DFT results

- TaNbInC in No. 164: DFT (LDA) cell volume 121.5 Å³, number of atoms in the cell 8, volume per atom 15.19 Å³